{"compound": "GdNiAl", "space_group": "P-62m", "method": "r2SCAN meta-GGA", "volume [Å³ per atom]": 18}
{"compound": "ErP5O14", "space_group": "C2/c", "method": "r2SCAN meta-GGA", "electron effective mass m* [m_e]": 0.55}
{"compound": "La2Mg16Ga", "space_group": "R3m", "method": "r2SCAN meta-GGA", "elastic stiffness constant C11 [GPa]": 85.4, "elastic stiffness constant C12 [GPa]": 22.1, "elastic stiffness constant C13 [GPa]": 13.9, "elastic stiffness constant C33 [GPa]": 95.9, "elastic stiffness constant C44 [GPa]": 32.6, "elastic stiffness constant C14 [GPa]": -1.6}
{"compound": "La2GeSi", "space_group": "C2/m", "method": "r2SCAN meta-GGA", "Vzz at the Ge nucleus [×10²¹ V/m²]": -10.5, "EFG asymmetry parameter η at the Ge site": 0.54, "magnitude of CQ(Ge) [MHz]": 49.6, "highest-frequency Ge NQR line [MHz]": 8.06, "Vzz at the Si nucleus [×10²¹ V/m²]": -3.62, "EFG asymmetry parameter η at the Si site": 0.67}